Simulation summary

1. CoAl2 in I4_1/amd: DFT (PBEsol) atomic volume 13.6 A^3/atom
2. AlAgSrF6 in P-31c, n-type conduction: HSE06+SOC 300 K Seebeck coefficient when doped to 1e+18 carriers per cubic centimeter -424 uV/K, 300 K Seebeck coefficient when doped to 1e+19 carriers per cubic centimeter -231 uV/K, 300 K Seebeck coefficient when doped to 1e+20 carriers per cubic centimeter -77 uV/K